| compound | symmetry | theory | result |
|---|---|---|---|
| 2H-GaAs | - | DFT (PBEsol) | conventional cell volume (Z = 2) 92.54 Å³; volume per atom 23.14 Å³ |
| Rh5RuAl6 | Cmmm | PET-OMat-S (machine-learned potential) | conventional cell volume 323.3 Å³; number of formula units Z 2 |
| YAP (YAlO3) | - | DFT (r2SCAN) | unit cell volume (Z = 4) 203.6 Å³; volume per atom 10.18 Å³ |
| HYO2 | Pmn21 | DFT (LDA) | conventional cell volume (Z = 2) 86.64 Å³; volume per atom 10.83 Å³ |
| V8CrMo | C2/m | MACE-MPA-0 (machine-learned potential) | unit cell volume 267.4 Å³; number of formula units Z 2; volume per atom 13.37 Å³ |
| CoNi3Al4 | Im-3m | DFT (r2SCAN) | unit cell volume 187.7 Å³; number of formula units Z 2 |
| PbSi4Ge5 | R3m | MACE-MPA-0 (machine-learned potential) | conventional cell volume (hexagonal axes) 705.8 Å³; number of formula units Z 3 |
| Cs2NiTe4 | Cmcm | r2SCAN+rVV10 | unit cell volume (Z = 4) 1120 Å³ |